{"compound": "CoAgNi", "space_group": "No. 156", "method": "PBEsol", "remark": "doubtful", "volume of the unit cell [Å³]": 37.94, "number of formula units Z": 1}
{"compound": "Li12TaBi3O16", "space_group": "No. 160", "method": "PBEsol", "conventional cell volume (hexagonal axes, 96 atoms) [Å³]": 959.6}